According to r2SCAN+rVV10, Ba₂La₄Bi₃N₂ (I4/mmm, no. 139) has a density of states at the Fermi level of 0.29 per eV per atom.
According to r²SCAN, Ba₂Pd₅Au₅ (Pmmm, no. 47) has an imaginary part of the interband dielectric function at 3 eV of 11 and an imaginary part of the interband dielectric function at 5 eV of 5.4.